Within DFT (r2SCAN), the NbCr₂/6H-SiC (0001̄) contact is found to have an interfacial energy of 1.98 J m-2.
Within DFT (r2SCAN), TaPd2 on AlGaN2(0001) is found to have an interfacial energy of 1.55 J m-2.
Within DFT (r2SCAN), the TiAl/CdS (0001̄) contact is found to have an interfacial energy of -0.09 J m-2.
Within DFT (r2SCAN), the IrSn/AlGaSb₂ (110) contact is found to have an interfacial energy of 0.23 J m-2.
V3Ge on ZnO(0001) was studied in DFT (r2SCAN), where its interfacial energy equals -0.36 J m-2.
La2Sn5 on α-Ga2O3(0001) was studied in DFT (r2SCAN), where its interfacial energy equals -1.98 J m-2.
Within DFT (r2SCAN), the VPt/AlGaN₂ (0001̄) contact is found to have an interfacial energy of 0.98 J m-2.
the WIr₃/Ga₂AsP (001) contact was studied in DFT (r2SCAN), where its interfacial energy equals 1.39 J m-2.